Computed values

Y3CuO5 [P21/m] / PET-MAD, harmonic, on a structure that the potential relaxed and DFT didn't / upper edge divided by lower edge of the lowest-frequency gap in the phonon spectrum computed with a machine-learning force field (1 without a gap): 1 / MLIP zero-point energy E_ZPE: 57.4 meV/atom / S_vib (298 K, MLIP): 204.3 J/(mol K)
Ta4AuSiC2 [P-6m2] / r2SCAN / convex hull distance ΔE_hull: 91 meV/atom / crystal binding energy relative to isolated atoms: 7.41 eV atom⁻¹ / density of states at the Fermi energy: 0.37 per eV per atom / γ_band: 6.96 mJ/(mol K²) / ρ_calc: 14.15 g cm⁻³ / SOC-corrected formation energy: -0.528 eV atom⁻¹